First-principles data

Task: estimate the DFT-PBEsol result for CdO in P4₂/mnm.
Answer: volume of the conventional unit cell (8 atoms) 136.3 Å³ and volume per atom 17.03 Å³

Q: What does DFT-HSE06 give for Li₂O₄W in P2/c?
A: The volume of the conventional unit cell (Z = 2) is 147.0 Å³.

Q: What does DFT-r2SCAN give for CCuLa in C2/m?
A: The volume of the conventional unit cell (12 atoms) is 226.4 Å³.

Q: What does DFT-PBEsol give for Mg₄Ni₅Sb₄ in R3m?
A: The volume of the conventional unit cell (hexagonal axes) is 658.3 Å³ and the number of formula units Z is 3.

Task: estimate the DFT-PBEsol result for PScSe in Pnma.
Answer: volume of the conventional unit cell 210.6 Å³ and number of atoms in the cell 12

Task: estimate the r2SCAN+rVV10 result for Fe₂Ga₂S₅ in P6₃/mmc.
Answer: volume of the conventional unit cell 307.4 Å³ and number of formula units Z 2

Q: What does DFT-r2SCAN give for N₂NbZr in C2/m?
A: The volume of the conventional unit cell is 181.1 Å³ and the number of atoms in the cell is 16.

Task: estimate the r2SCAN+rVV10 result for Br₂F₂Pt in Cmmm.
Answer: volume of the conventional unit cell (10 atoms) 187.5 Å³